r²SCAN run on Ca2Rh5AlP2 (P4/mbm) finished: absorption of a small sphere in water (400 to 700 nm) = 19 μm²/μm³, absorption of a small sphere in water (700 to 1350 nm) = 5.4 μm²/μm³
r²SCAN run on CaNi4Sn (F-43m) finished: absorption of a small sphere in water (400 to 700 nm) = 21 μm²/μm³, absorption of a small sphere in water (700 to 1350 nm) = 4.5 μm²/μm³
r²SCAN run on Cu2PtGa (F-43m) finished: absorption of a small sphere in water (400 to 700 nm) = 34 μm²/μm³, absorption of a small sphere in water (700 to 1350 nm) = 1.4 μm²/μm³
r²SCAN run on La2Pd3Zn6 (P-62m) finished: absorption of a small sphere in water (400 to 700 nm) = 20 μm²/μm³, absorption of a small sphere in water (700 to 1350 nm) = 4.0 μm²/μm³
r²SCAN run on PdRhTe3 (Cmc21) finished: absorption of a small sphere in water (400 to 700 nm) = 15 μm²/μm³, absorption of a small sphere in water (700 to 1350 nm) = 6.1 μm²/μm³
r²SCAN run on La5Al4 (C2/m) finished: absorption of a small sphere in water (400 to 700 nm) = 16 μm²/μm³, absorption of a small sphere in water (700 to 1350 nm) = 4.3 μm²/μm³
r²SCAN+rVV10 run on BaPdPtBi2 (P21/m) finished: absorption of a small sphere in water (400 to 700 nm) = 22 μm²/μm³, absorption of a small sphere in water (700 to 1350 nm) = 7.6 μm²/μm³
r²SCAN+rVV10 run on Sr7Sb3N2 (I4/mmm) finished: absorption of a small sphere in water (400 to 700 nm) = 4.1 μm²/μm³, absorption of a small sphere in water (700 to 1350 nm) = 5.0 μm²/μm³